DFT results

formula & symmetry & case & functional & remark & result \\
\hline
DyPS4 & I41/acd & at 600 K & r²SCAN & - & cubic force at classical thermal amplitudes (% of harmonic) 23; Γ_4ph as a percentage of Γ_total for heat-carrying phonons 11; Wigner coherence term as a percentage of total κL 34 \\
tetragonal Os2MgO6 & P42/mnm & - & r²SCAN & - & conduction-band effective mass parallel to the ab plane 1.3 mₑ; effective electron mass in the c direction 2.0 mₑ \\
HZO & I-4m2 & (001) biaxial strain, ε = -0.75% & GGA-PBEsol & without LO-TO splitting & top zone-centre optical mode 656 cm^-1 \\
trigonal In3Ni2 & P-3m1 & Y_{In} (6-fold site), 16.7% Y substitution & PBEsol+DMFT & - & maximum long-time d-shell magnetic moment in the paramagnetic phase 0.045 Bohr magnetons; largest equal-time local magnetic moment of any d shell 0.971 Bohr magnetons \\
C & Fd-3m & Pt on C's site & DD-RSH-CAM & - & (−/2−) CTL above the VBM 5.23 eV; (−/2−) CTL below the CBM 0.34 eV \\
Pt3Ir on amorphous Al2O3 & - & - & r2SCAN with HSE06 band edges & a learned potential made the glass; doubtful & p-type Schottky barrier 3.03 eV \\
monoclinic IrSnGaS2 & Cm & 119Sn nuclear gamma resonance (NGR) spectrum & r²SCAN & - & Sn Mössbauer shift δ (w.r.t. CaSnO3 or SnO2) 1.87 mm/s; QS(Sn) 2.72 mm/s; Vzz at the Sn nucleus -30.1 ×10²¹ V/m²; asymmetry parameter of the electric field gradient at Sn 0.76 \\
TiW(111) (Fd-3m) [bcc (111)]/NdB6(111) (Pm-3m) stack & - & - & r2SCAN+rVV10 & - & W_sep 3.39 J/m²; closest atomic contact across the interface 2.22 angstrom; contact potential Vc -0.64 eV \\
triclinic C22H8F8 & P-1 & - & r2SCAN+rVV10 shifted to the HSE06 gap & - & refractive index n (λ → ∞) 1.88; clamped-ion dielectric permittivity ε(∞) 3.52; RI at 589 nm 1.97; birefringence Δn at long wavelengths 0.670; 589 nm birefringence 0.802; Abbe coefficient 12 \\
rhombohedral Mg2Cu3AsO6 & R-3c & - & r²SCAN & - & magnetization M 0.0 μ_B/atom \\
trigonal TlNaSiF6 & P312 & - & r²SCAN & - & Vzz at the Si nucleus 0.092 ×10²¹ V/m²; asymmetry parameter of the electric field gradient at Si 0.00; Vzz at the F nucleus 11.8 ×10²¹ V/m²; asymmetry parameter of the electric field gradient at F 0.12 \\
Sr2AuAs & R-3m & - & GGA-PBEsol & - & lowest q = 0 optical phonon frequency ν_opt (minus sign if imaginary) 62.07 cm^-1 \\
C12H12Cl2CuN4O10 & P-1 & - & r2SCAN+rVV10 & - & Vzz at the Cu nucleus -7.57 ×10²¹ V/m²; asymmetry parameter of the electric field gradient at Cu 0.60; magnitude of e²qQ/h at the Cu site 40.3 MHz; frequency of the uppermost Cu NQR line 21.3 MHz; Vzz at the Cl nucleus -0.80 ×10²¹ V/m²; asymmetry parameter of the electric field gradient at Cl 0.86 \\
orthorhombic Rb7H5Se & Cmcm & - & r2SCAN+rVV10 & - & E_above_hull 26 meV per atom; cohesive energy of the solid 2.03 eV per atom; theoretical density 2.97 g/cc \\
monoclinic cesium chromium trichloride & C2/c & at a temperature of 300 K & r2SCAN+U+rVV10 & - & cutoff frequency for 50% of the phonon heat transport in 100 nm grains 40 cm^-1; cutoff frequency for 90% of the phonon heat transport in 100 nm grains 129 cm^-1 \\
trigonal TiAsPO6F2 & P3m1 & - & HSE06+BSE & - & electron–hole binding energy of the lowest direct excitonic state 1.303 eV; excitation energy of the lowest-lying bright excitonic state 3.481 eV; n(589 nm) with excitonic effects 1.873 \\
Fm-3m LaBi(100) on P63mc CdBr2(0001) [4H polytype] & - & - & r2SCAN+rVV10 & - & closest atomic contact across the interface 3.48 angstrom; interface dipole barrier -0.0992 eV \\
orthorhombic AlIr3Y3 & Cmcm & - & r²SCAN & - & bulk modulus 125 GPa \\
amorphous (GeO2)0.709(ZrO2)0.233(Ta2O5)0.058 & - & - & r2SCAN with HSE06's shift & a learned potential made the glass & calculated E_Tauc 5.124 eV; refractive index at a wavelength of 633 nm 1.822 \\
(10-10) trigonal FeMnLiF6 surface & P321 & terminated by half a plane of F over half a plane of F and F, from the bulk band edges & r2SCAN+U & - & surface ionization energy 7.5 eV \\
Zr5C4 & R-3m & (0001) surface, ending in Zr over C & r²SCAN & - & mean tensile surface stress (τ11 + τ22)/2 0.9 N/m \\
orthorhombic Pt3Mg & Cmmm & - & r²SCAN & - & intraband plasma frequency 7.05 eV; RMS Fermi velocity 6.37 ×10⁵ m/s; ρλ 6.88 ×10⁻¹⁶ Ω m²; smallest principal plasma frequency 6.51 eV; max. plasma freq. 7.94 eV; product of bulk resistivity and mean free path (ρ0λ) along the optimal axis 5.39 ×10⁻¹⁶ Ω m² \\
Rb2ZnBiH & P21/m & - & r2SCAN+rVV10 & - & effective mass of holes in the b direction 0.12 mₑ; m*h,∥c 14 mₑ; mh* (⊥ bc plane) 32 mₑ \\
rhombohedral zinc hexafluorotitanate & R-3 & Al_{Ti} & r2SCAN with HSE06 band edges & further charges may be stable & acceptor ionization energy (0/−) 2.31 eV; (0/−) CTL below the CBM 4.23 eV \\